Computed values

[r²SCAN+rVV10] PbHfS3 (Pnma), 300 K: median free path (heat carriers) = 14 nm, median speed (heat carriers) = 1.5 km/s, median lifetime (heat carriers) = 12 ps